## InAlCl4 (space group Pnma, orthorhombic)
r²SCAN+rVV10 results
energy above hull (E_hull): 0.0 meV/atom
cohesive energy of the solid: 3.55 eV per atom
density: 2.78 g/cc

## SrCmIO6 (space group P-31c, trigonal)
r²SCAN results
energy above hull (E_hull): 27 meV/atom
cohesive energy of the solid: 4.61 eV per atom
density: 6.57 g/cc
total moment μ_tot: 0.00 μB per formula unit
formation energy E_f calculated with spin–orbit coupling (SOC): -1.940 eV per atom

## Sr2PdMoO6 (space group C2/m, monoclinic)
r²SCAN results
energy above hull (E_hull): 103 meV/atom
cohesive energy of the solid: 5.35 eV per atom
density: 5.79 g/cc

## double perovskite Ba2ZnMoO6
r²SCAN results
energy above hull (E_hull): 0.0 meV/atom
cohesive energy of the solid: 5.41 eV per atom
density: 6.62 g/cc

## ZnNiP2O7 (space group P-1, triclinic)
r²SCAN+U results
energy above hull (E_hull): 16 meV/atom
density: 4.14 g/cc

## Sm3NbO4S3 (space group Pna21, orthorhombic)
r²SCAN results
remark: 4f levels left out
energy above hull (E_hull): 0.0 meV/atom
density: 6.35 g/cc

## Ba2YbUO6 (space group P-1, triclinic)
r²SCAN+U results
energy above hull (E_hull): 0.0 meV/atom
density: 8.01 g/cc

## C11H9NO4 (space group P-1, triclinic)
r²SCAN+rVV10 results
energy above hull (E_hull): 176 meV/atom
cohesive energy of the solid: 5.25 eV per atom
density: 1.59 g/cc

## Ba4P2O (space group Cmce, orthorhombic)
r²SCAN+rVV10 results
energy above hull (E_hull): 0.0 meV/atom
cohesive energy of the solid: 4.41 eV per atom
density: 4.74 g/cc

## stillwellite-type LaSiBO5 (space group P31, trigonal)
r²SCAN results
energy above hull (E_hull): 0.0 meV/atom
cohesive energy of the solid: 6.87 eV per atom
density: 4.64 g/cc

## Rb2YInI6 (space group R3)
r²SCAN+rVV10 results
energy above hull (E_hull): 44 meV/atom
cohesive energy of the solid: 3.15 eV per atom
density: 4.11 g/cc
formation energy E_f calculated with spin–orbit coupling (SOC): -1.398 eV per atom

## TlSn2Cl5 (space group I4/mcm, tetragonal)
r²SCAN+rVV10 results
energy above hull (E_hull): 0.0 meV/atom
cohesive energy of the solid: 3.22 eV per atom
density: 4.73 g/cc
formation energy E_f calculated with spin–orbit coupling (SOC): -1.208 eV per atom

## W4O4(PO4)5 (space group Cc)
r²SCAN+U results
energy above hull (E_hull): 7 meV/atom
density: 4.44 g/cc

## TlScSb2O8 (space group Cmmm, orthorhombic)
r²SCAN results
energy above hull (E_hull): 36 meV/atom
cohesive energy of the solid: 4.69 eV per atom
density: 6.86 g/cc
formation energy E_f calculated with spin–orbit coupling (SOC): -1.849 eV per atom

## Ag(AsF6)2 (space group P-1, triclinic)
r²SCAN+rVV10 results
energy above hull (E_hull): 0.0 meV/atom
cohesive energy of the solid: 3.44 eV per atom
density: 4.26 g/cc

## Zr2IBr5 (space group Amm2)
r²SCAN+rVV10 results
energy above hull (E_hull): 3 meV/atom
cohesive energy of the solid: 4.11 eV per atom
density: 4.55 g/cc
formation energy E_f calculated with spin–orbit coupling (SOC): -1.498 eV per atom

## K2CeYS4 (space group P2/m, monoclinic)
r²SCAN+rVV10 results
energy above hull (E_hull): 7 meV/atom
cohesive energy of the solid: 5.02 eV per atom
density: 3.38 g/cc

## tavorite V(PO4)F
r²SCAN+U results
energy above hull (E_hull): 0.0 meV/atom
density: 3.38 g/cc

## AgAlSe2 (space group R-3m)
r²SCAN results
energy above hull (E_hull): 104 meV/atom
cohesive energy of the solid: 3.52 eV per atom
density: 5.24 g/cc
expt.: AgAlSe2 (chalcopyrite, I-42d): density 5.07 g/cm³ (X-ray)

## PuVO5 (space group C2/c)
r²SCAN results
energy above hull (E_hull): 44 meV/atom
cohesive energy of the solid: 5.89 eV per atom
density: 5.59 g/cc
formation energy E_f calculated with spin–orbit coupling (SOC): -2.782 eV per atom

## Rb2Y2HfSe6 (space group C2/m)
r²SCAN+rVV10 results
energy above hull (E_hull): 3 meV/atom
cohesive energy of the solid: 4.93 eV per atom
density: 4.86 g/cc
formation energy E_f calculated with spin–orbit coupling (SOC): -1.902 eV per atom

## RaTi(BO3)2 (space group R-3m)
r²SCAN results
energy above hull (E_hull): 0.0 meV/atom
cohesive energy of the solid: 6.59 eV per atom
density: 5.27 g/cc
formation energy E_f calculated with spin–orbit coupling (SOC): -3.027 eV per atom

## MgTeO3 (space group Pnma)
r²SCAN results
energy above hull (E_hull): 62 meV/atom
cohesive energy of the solid: 4.35 eV per atom
density: 5.47 g/cc
formation energy E_f calculated with spin–orbit coupling (SOC): -1.838 eV per atom

## Cs3LiSn4 (space group Cmcm, orthorhombic)
r²SCAN results
energy above hull (E_hull): 0.0 meV/atom
cohesive energy of the solid: 2.50 eV per atom
density: 4.40 g/cc
formation energy E_f calculated with spin–orbit coupling (SOC): -0.421 eV per atom